DFT results

According to r2SCAN-L, hexagonal ZrTe (P-6m2, #187) has a volume of the unit cell of 48.66 Å³ and a number of atoms in the cell of 2. According to r2SCAN, monoclinic NaAg3Sc4S8 (C2, #5) has a volume of the unit cell of 635.8 Å³, a number of atoms in the cell of 32 and a volume per atom of 19.87 Å³. According to r2SCAN, tetragonal AgInGeS4 (I-4, #82) has a volume of the unit cell of 331.7 Å³ and a number of formula units Z of 2. At the PBEsol level, cubic LaCoO3 (Pm-3m, #221) shows a volume of the unit cell (Z = 1) of 54.49 Å³ and a volume per atom of 10.90 Å³.